First-principles data

C8H8Cu2N8 (P21/c, #14), Si substitutional on N, 4e (0.32, 0.04, 0.6)
functional: HSE06
transition level above valence band (+1/0): 0.89 eV
transition level below conduction band (+1/0): 3.20 eV
transition level above valence band (0/-1): 2.13 eV
transition level below conduction band (0/-1): 1.96 eV

Rb2AgRhH6 (P-3m1, #164)
functional: PET-OMAD-S (machine-learned potential)
lowest optical phonon at the zone centre (negative if imaginary): 20.42 cm⁻¹

gadolinium chromate(V) (I4122, #98)
functional: r2SCAN+U
energy of formation: -2.75 eV/atom

tetragonal MgF2(110) on an orthorhombic BaMgF4(010) substrate
functional: r2SCAN+rVV10
work of separation: 0.587 J/m²
shortest distance across: 2.02 Å
interface dipole: 2.11 eV

KPt5 (P6/mmm, #191)
functional: r2SCAN
unscreened plasma energy of free electrons: 4.98 eV
least unscreened plasma energy over polarisations: 4.68 eV
lowest plasmon: 21.55 eV
plasmonic quality −ε1/ε2 at 633 nm: 0.57
sunlight absorbed by an opaque piece: 31 %
daylight through a 10 nm film: 22 %

W3Al (Pm-3n)
functional: TM
computed band gap: 0.00 eV

La2Pd6H (Fm-3m)
functional: r2SCAN
density: 10.12 g/cm³
energy above competing phases: 17 meV/atom
cohesive energy: 4.60 eV/atom
states at Fermi level: 0.13 per eV per atom

skutterudite PrFe4Sb12
functional: r2SCAN
remark: metallic, and in good metals electrons carry most of the heat
bulk over shear modulus: 1.26
longitudinal sound speed: 4.47 km/s
transverse sound speed: 2.78 km/s
mean sound speed: 3.06 km/s
Debye temperature: 322 K
minimum lattice thermal conductivity: 0.69 W/(m K)

In3AsSe6 (P-1)
functional: r2SCAN
energy of formation: -0.52 eV/atom

Sc4Rh5In (P4/mmm, #123)
functional: r2SCAN
unscreened plasma energy of free electrons: 2.46 eV
least unscreened plasma energy over polarisations: 2.14 eV
lowest plasmon: 11.74 eV
plasmonic quality −ε1/ε2 at 633 nm: 0.34
sunlight absorbed by an opaque piece: 43 %
daylight through a 10 nm film: 41 %

chlorine trifluoride (Pnma, #62)
functional: r2SCAN+rVV10
mean electron mass: 5.60 m_e

CsBiTe2 (R3m)
functional: PET-OMat-S+D3(BJ) (machine-learned potential)
lowest optical phonon at the zone centre (negative if imaginary): 45.48 cm⁻¹
mean lattice thermal conductivity at 300 K: 1.178 W/(m K)
lattice thermal conductivity across the c axis at 300 K: 1.255 W/(m K)
lattice thermal conductivity along the c axis at 300 K: 1.023 W/(m K)
mean lattice thermal conductivity at 300 K with a single isotope of each element: 1.182 W/(m K)